DFT results

FeC6Ge2N6 (#147) was studied in HSE06+BSE (remark: doubtful: the cell's symmetry or starting geometry may have kept it from a lower structure), where its lowest bright exciton energy equals 4.279 eV and its real part of the complex refractive index at 589 nm with excitonic effects equals 2.089. Within G0W0+BSE, PdZnF6 (#148) is found to have a lowest bright exciton energy of 3.756 eV.